Simulation summary

r2SCAN+rVV10 run on K2MgSnTe4 (potassium magnesium tin telluride) in #121 finished: electron effective mass = 0.41 m_e
r2SCAN+rVV10 run on MnMoS4 (manganese molybdenum sulfide) in #35 finished: electron effective mass = 1.10 m_e
r2SCAN, without spin-orbit coupling, over all directions run on FMg5O12P3 in #176 finished: electron effective mass = 0.47 m_e
DFT-r2SCAN run on CaP4O11 in P21/c finished: electron effective mass = 0.59 m_e
DFT-r2SCAN run on Cr4O2SSe in #6 finished: electron effective mass = 1.50 m_e
r2SCAN+U run on Sr2CoTcO6 (strontium cobalt technetium oxide) in #2 finished: electron effective mass = 3.40 m_e
r2SCAN+rVV10 run on KAuTe (potassium gold telluride) in #51 finished: electron effective mass = 0.50 m_e
DFT-PBEsol run on Be2Cd3SSe4 in Imm2 finished: electron effective mass = 0.14 m_e
DFT-r2SCAN run on BiCs3O6Sb2 in #164 finished: electron effective mass = 0.42 m_e
DFT-PBEsol run on Na4KI5 in Immm finished: electron effective mass = 0.27 m_e
r2SCAN+rVV10 run on TlCrSnS4 (thallium chromium tin sulfide) in #6 finished: electron effective mass = 0.62 m_e
GLLB-SC run on MgCd3As8 in C222 finished: electron effective mass = 0.24 m_e